Q: What does r2SCAN meta-GGA give for In1 Ti1 Zr3 (Cmcm, #63)?
A: The ⟨q_Bader⟩(Zr) is 0.33 e, the ⟨q_Bader⟩(Ti) is 0.27 e and the ⟨q_Bader⟩(In) is -1.28 e.